Compound & Space group & System & Method & Remark & Result \\
\hline
monoclinic MgSbSe₂Br & C2/m & - & DFT-LDA & doubtful & harmonic mean of the directional hole effective masses 1.016 m_e \\
rhombohedral YInS₂ & R3m & - & DFT (PBEsol) & - & harmonic mean of the directional hole effective masses 0.294 m_e; G_Hill 22.38 GPa; Young's modulus E in the Hill approximation 57.76 GPa; C11 77.68 GPa; C12 26.69 GPa \\
trigonal BeZn₅Se₆ & P3m1 & - & TASK & - & harmonic mean of the directional hole effective masses 0.443 m_e \\
CsIn4Cl5 & I4/m & - & r2SCAN meta-GGA & - & harmonic mean of the directional hole effective masses 0.755 m_e \\
rhombohedral thallium metaniobate (TlNbO₃) & R3m & - & WC & - & harmonic mean of the directional hole effective masses 0.482 m_e \\
hexagonal RbPbGeO₃F & P6̄m2 & - & r2SCAN meta-GGA & - & harmonic mean of the directional hole effective masses 0.818 m_e \\
Cd2Al2SiGeO8F2 & C2 & - & DFT (PBEsol) & - & harmonic mean of the directional hole effective masses 3.920 m_e; G_Hill 52.75 GPa; Young's modulus E in the Hill approximation 139.7 GPa; Poisson's ratio ν_H in the Hill approximation 0.325; polycrystalline P-wave velocity 6.266 km s⁻¹ \\
PNO2F6 & C2/m & +2% biaxial strain in the (001) plane, other dimensions held & BLYP+D3(BJ) & doubtful & harmonic mean of the directional hole effective masses 8.001 m_e \\
monoclinic Mg₄ZnCdO₆ & C2 & - & r2SCAN meta-GGA & - & harmonic mean of the directional hole effective masses 0.952 m_e \\
cubic BaSiCl₆ & Fm3̄m & - & DFT (PBEsol) & doubtful & harmonic mean of the directional hole effective masses 2.805 m_e \\
monoclinic C₅H₈F₄N₂O & C2/c & biaxially strained by +0.75% in the (001) plane & r2SCAN+rVV10 & doubtful & harmonic mean of the directional hole effective masses 7.843 m_e \\
triclinic CI₅NS₂ & P1̄ & - & GLLB-SC & doubtful & harmonic mean of the directional hole effective masses 2.114 m_e \\